Crystal	Space group	Method	Electron spin polarisation at ε_F [%]
KAg3F6	Cmmm	r2SCAN	84
Sc7RhCl12	R-3	r2SCAN	91
Sr5Cr5O14	R-3m	r2SCAN+U	99
Mn2TiS4	Imma	r2SCAN	95